When Mg3Fe4V6O24 [P-1, no. 2] is calculated with r2SCAN+U, the mean atoms-in-molecules (AIM) basin volume for Mg is 5.2 Å^3, the mean atoms-in-molecules (AIM) basin volume for Fe is 7.7 Å^3, the mean atoms-in-molecules (AIM) basin volume for V is 7.4 Å^3 and the mean atoms-in-molecules (AIM) basin volume for O is 15.2 Å^3.
When ScWB4 [Immm] is calculated with r2SCAN meta-GGA, the mean atoms-in-molecules (AIM) basin volume for Sc is 8.4 Å^3, the mean atoms-in-molecules (AIM) basin volume for W is 13.0 Å^3 and the mean atoms-in-molecules (AIM) basin volume for B is 8.2 Å^3.
We ran r2SCAN meta-GGA on Sc6MgIn5 [Immm, no. 71] and found that its mean atoms-in-molecules (AIM) basin volume for Sc is 13.9 Å^3, its mean atoms-in-molecules (AIM) basin volume for Mg is 10.2 Å^3 and its mean atoms-in-molecules (AIM) basin volume for In is 34.8 Å^3.
When Na3In(PO4)2 [P21/c, no. 14] is calculated with r2SCAN meta-GGA, the mean atoms-in-molecules (AIM) basin volume for Na is 8.3 Å^3, the mean atoms-in-molecules (AIM) basin volume for In is 11.5 Å^3, the mean atoms-in-molecules (AIM) basin volume for P is 2.8 Å^3 and the mean atoms-in-molecules (AIM) basin volume for O is 15.5 Å^3.